DFT results

Formula, Space group, Case, Functional, Remark, Result
GaN, -, "nitrogen-site vacancy, under the most favorable growth conditions for the defect", r2SCAN with HSE06 band edges, further charges may be stable, formation energy in the +3 charge state with the Fermi level at the valence band maximum -0.71 eV; formation energy in the +2 charge state with the Fermi level at the valence band maximum -0.31 eV; formation energy in the +1 charge state with the Fermi level at the valence band maximum 0.05 eV; formation energy in the 0 charge state with the Fermi level at the valence band maximum 2.95 eV; formation energy in the -1 charge state with the Fermi level at the valence band maximum 6.04 eV
Cs2Ac2ZrSe6, C2/m, "Cr on Zr's site, in the growth that favours it most", r2SCAN+rVV10 with HSE06 band edges, -, formation energy in the +3 charge state with the Fermi level at the valence band maximum 1.38 eV; formation energy in the +2 charge state with the Fermi level at the valence band maximum 1.21 eV; formation energy in the +1 charge state with the Fermi level at the valence band maximum 1.27 eV; formation energy in the 0 charge state with the Fermi level at the valence band maximum 2.00 eV; formation energy in the -1 charge state with the Fermi level at the valence band maximum 2.46 eV; formation energy in the -2 charge state with the Fermi level at the valence band maximum 4.99 eV
Ti3Sn7O20, Cmmm, "Al on Sn's site, site 2c at 0.5 0 0.5, in the growth that favours it most", r2SCAN with HSE06 band edges, further charges may be stable, formation energy in the -1 charge state with the Fermi level at the valence band maximum 2.50 eV
orthorhombic TaZn2N3, "Cmc2_1, No. 36", "nitrogen self-interstitial, in equilibrium with the host's decomposition products", r2SCAN with HSE06 band edges, -, formation energy in the +3 charge state with the Fermi level at the valence band maximum 1.40 eV; formation energy in the +2 charge state with the Fermi level at the valence band maximum 1.33 eV; formation energy in the +1 charge state with the Fermi level at the valence band maximum 1.87 eV; formation energy in the 0 charge state with the Fermi level at the valence band maximum 3.25 eV; formation energy in the -1 charge state with the Fermi level at the valence band maximum 5.51 eV; formation energy in the -2 charge state with the Fermi level at the valence band maximum 9.24 eV
monoclinic Ca2B6O11, "P2_1/c, No. 14", "oxygen self-interstitial, under the most favorable growth conditions for the defect", r2SCAN with HSE06 band edges, further charges may be stable, formation energy in the 0 charge state with the Fermi level at the valence band maximum 2.67 eV; formation energy in the -1 charge state with the Fermi level at the valence band maximum 5.15 eV; formation energy in the -2 charge state with the Fermi level at the valence band maximum 8.74 eV
AgTeO3, P21/m, "O vacancy, site 4f at 0.26 0.06 0.72, in equilibrium with the phases into which the crystal would decompose", r2SCAN with HSE06 band edges, -, formation energy in the 0 charge state with the Fermi level at the valence band maximum 1.10 eV; formation energy in the -1 charge state with the Fermi level at the valence band maximum 3.36 eV; formation energy in the -2 charge state with the Fermi level at the valence band maximum 4.62 eV
CdSnSbP, Cc, "Li on Cd's site, in the growth that favours it most", r2SCAN+rVV10 with HSE06 band edges, -, formation energy in the 0 charge state with the Fermi level at the valence band maximum 1.00 eV; formation energy in the -1 charge state with the Fermi level at the valence band maximum 1.02 eV
tetragonal TiBa3S5, "I4/mcm, No. 140", "barium self-interstitial, under the most favorable growth conditions for the defect", r2SCAN+rVV10 with HSE06 band edges, further charges may be stable, formation energy in the +2 charge state with the Fermi level at the valence band maximum 1.53 eV; formation energy in the +1 charge state with the Fermi level at the valence band maximum 3.12 eV
rhombohedral Au3K3Sb2, "R-3m, No. 166", "potassium-on-gold antisite, under the most favorable growth conditions for the defect", r2SCAN+rVV10 with HSE06 band edges, -, formation energy in the +1 charge state with the Fermi level at the valence band maximum 1.23 eV; formation energy in the 0 charge state with the Fermi level at the valence band maximum 1.39 eV
orthorhombic InSbS3, "Pnma, No. 62", "indium-site vacancy, under the most favorable growth conditions for the defect", r2SCAN+rVV10 with HSE06 band edges, further charges may be stable, formation energy in the -3 charge state with the Fermi level at the valence band maximum 4.98 eV
monoclinic Al2CaSiO6, "Cc, No. 9", "fluorine substitutional on oxygen, Wyckoff site 4a, (x, y, z) = (0.37, 0.22, 0.08), atomic chemical potentials minimizing the defect formation energy", r2SCAN with HSE06 band edges, -, formation energy in the +1 charge state with the Fermi level at the valence band maximum -3.69 eV; formation energy in the -1 charge state with the Fermi level at the valence band maximum 7.40 eV
tetragonal BeZn4S5, "I-4m2, No. 119", "aluminum substitutional on zinc, Wyckoff site 4e at 0, 0, 0.2, growth conditions giving the lowest defect formation energy", r2SCAN with HSE06 band edges, further charges may be stable, formation energy in the +1 charge state with the Fermi level at the valence band maximum -2.00 eV; formation energy in the -1 charge state with the Fermi level at the valence band maximum 5.23 eV
triclinic CaGeO3, "P-1, No. 2", "lanthanum substitutional on calcium, most favourable growth environment for this defect, position 2i, (x, y, z) = (0.24, 0.27, 0.49)", r2SCAN with HSE06 band edges, further charges may be stable, formation energy in the +1 charge state with the Fermi level at the valence band maximum -3.46 eV
half-Heusler NiScSb, -, "nickel-site vacancy, under the most favorable growth conditions for the defect", r2SCAN with HSE06 band edges, -, formation energy in the 0 charge state with the Fermi level at the valence band maximum 0.34 eV
tetragonal ZnBeSi2As4, "I-4, No. 82", "lithium substitutional on zinc, under the most favorable growth conditions for the defect", r2SCAN with HSE06 band edges, -, formation energy in the 0 charge state with the Fermi level at the valence band maximum 1.14 eV; formation energy in the -1 charge state with the Fermi level at the valence band maximum 1.19 eV
AgZn3InS5, P1, "Zn on In's site, site 1a at 0.5 0.74 0.2, in the growth that favours it most", r2SCAN with HSE06 band edges, further charges may be stable, formation energy in the +1 charge state with the Fermi level at the valence band maximum 0.96 eV; formation energy in the 0 charge state with the Fermi level at the valence band maximum 0.95 eV; formation energy in the -1 charge state with the Fermi level at the valence band maximum 1.31 eV
tetragonal ordered BeTe0.75Se0.25, "P-4m2, No. 115", "lithium substitutional on beryllium, Wyckoff position 2g (0, 0.5, 0.61), chemical potential limit giving the lowest defect formation energy", r2SCAN with HSE06 band edges, -, formation energy in the 0 charge state with the Fermi level at the valence band maximum 1.15 eV; formation energy in the -1 charge state with the Fermi level at the valence band maximum 1.25 eV
triclinic Sc2S3, "P-1, No. 2", "nitrogen substitutional on sulfur, most favourable growth environment for this defect, position 2i, (x, y, z) = (0.34, 0.62, 0.12)", r2SCAN with HSE06 band edges, -, formation energy in the +1 charge state with the Fermi level at the valence band maximum 2.01 eV; formation energy in the -1 charge state with the Fermi level at the valence band maximum 2.44 eV
tetragonal ordered Mg0.5Hg0.25Zn0.25Se, "I-42m, No. 121", "fluorine substitutional on selenium, under the most favorable growth conditions for the defect", r2SCAN+rVV10 with HSE06 band edges, further charges may be stable, formation energy in the +1 charge state with the Fermi level at the valence band maximum 0.14 eV; formation energy in the -1 charge state with the Fermi level at the valence band maximum 3.56 eV
monoclinic Zn3Te2Se, "Cc, No. 9", "fluorine substitutional on tellurium, Wyckoff site 4a, (x, y, z) = (0.38, 0.08, 0.14), atomic chemical potentials minimizing the defect formation energy", r2SCAN+rVV10 with HSE06 band edges, -, formation energy in the +1 charge state with the Fermi level at the valence band maximum 0.54 eV; formation energy in the 0 charge state with the Fermi level at the valence band maximum 2.47 eV; formation energy in the -1 charge state with the Fermi level at the valence band maximum 3.25 eV; formation energy in the -2 charge state with the Fermi level at the valence band maximum 5.75 eV; formation energy in the -3 charge state with the Fermi level at the valence band maximum 8.16 eV
monoclinic NH4ScAs2O7, "P2_1/c, No. 14", "sulfur substitutional on nitrogen, in equilibrium with the host's decomposition products", r2SCAN with HSE06 band edges, "The perfect crystal gains by a distortion that a defect or a carrier set off in another calculation, so it is probably unstable at 0 K, and these numbers are for the undistorted form", formation energy in the 0 charge state with the Fermi level at the valence band maximum 3.86 eV; formation energy in the -1 charge state with the Fermi level at the valence band maximum 6.82 eV
trigonal Bi2Mg2Sr, "P-3m1, No. 164", "lithium substitutional on strontium, under the most favorable growth conditions for the defect", r2SCAN+rVV10 with HSE06 band edges, -, formation energy in the 0 charge state with the Fermi level at the valence band maximum 0.74 eV; formation energy in the -1 charge state with the Fermi level at the valence band maximum 0.76 eV